Compound, Symmetry, Case, Method, Remark, CBM depth below vacuum [eV]
CaPS3, -, "Ge_P center in a sheet, sublattice concentration 1/6", DFT-HSE06, doubtful: the cell's symmetry or starting geometry may have kept it from a lower structure, 6.2
MgPtAu2O4, P2/m, "(001) face, terminated by 2 Au, with 2 O beneath, from the bulk band edges", DFT-HSE06, -, 4.4
AgCd2AlSe4, I-42m, "(110) face, AgAlSe2-terminated, with Se beneath, from the bulk band edges", r2SCAN+rVV10, -, 4.6
C7H6NNaO3S2, P212121, "(011) face, H-terminated, with O (out of NaCHO2N), CH, O, S (out of CS), half a plane of C2H4, C (out of CS), C2HO, NaCHON (out of NaCHO2N), C and C2H2S beneath, from the bulk band edges", DFT-HSE06, -, 3.3
ordered In0.25Al0.75Sb, P-43m, "(100) face, terminated by In (out of InAl), with 2 Sb beneath, from the bulk band edges", r2SCAN+rVV10, -, 3.4
Bi4MnS7, C2/m, "(001) surface, ending in S over Bi, from the bulk band edges", DFT-r2SCAN, -, 3.8
Ag2HgSnS3Te, Cm, "(010) surface, 16.3 Å film", DFT-HSE06, -, 5.0
Zr2FePdBi2, I-42d, "(110) face, Zr2FePdBi2-terminated, with Zr2FePdBi2 beneath, from the bulk band edges", DFT-HSE06, -, 3.1
Cu2NiMn3O8, R-3m, "(0001) face, terminated by half a plane of Ni, with Cu beneath, from the bulk band edges", DFT-r2SCAN, -, 3.7
ScRhTe, F-43m, "(111) face, terminated by half a plane of Te, with Rh beneath, from the bulk band edges", DFT-r2SCAN, -, 4.0
ordered Cd0.5Zn0.5S, -, "(110) slab, thickness ≈ 10 Å, indexed as {21-30} in the underlying hexagonal cell, Te substituted for the outermost S", DFT-HSE06, -, 3.7
perovskite Mn2CrSbO6, -, "(101) face, O-terminated, with O, O and Mn2CrSb beneath, from the bulk band edges", r2SCAN+U, -, 3.6